DFT results

- ScMnCoRh (space group No. 216): DFT (r2SCAN) magnetic moment 4.58 μB/formula unit
- antifluorite potassium hexabromorhenate: HSE06+D3 magnetic moment 0.00 μB/formula unit
- Ru5CuAl6 (space group No. 164): DFT (r2SCAN) magnetic moment 0.00 μB/formula unit
- BaSrSc6Ta2Os6Sb2 (space group No. 99): DFT (r2SCAN) magnetic moment 0.00 μB/formula unit
- FePt2 (space group No. 141): DFT (r2SCAN) magnetic moment 4.02 μB/formula unit
- CoGa6O (space group No. 166): DFT (r2SCAN) magnetic moment 0.00 μB/formula unit
- MnCo2Ni9 (space group No. 123): DFT (r2SCAN) magnetic moment 14.11 μB/formula unit
- MnFeCoSb (space group F-43m): DFT (r2SCAN) magnetic moment 5.0 μB/formula unit
- SnGeSi8 (space group No. 82): r²SCAN+rVV10 magnetic moment 0.00 μB/formula unit
- Ni3Cl5Br (space group No. 8): DFT (LDA) (remark: another spin order may be lower) magnetic moment 6.00 μB/formula unit
- YMgSi2Te6 (space group R3): r²SCAN+rVV10 magnetic moment 0.00 μB/formula unit
- ZrV3O9 (space group Cc): r²SCAN+U (remark: the magnetic order is undecided) magnetic moment 1.00 μB/formula unit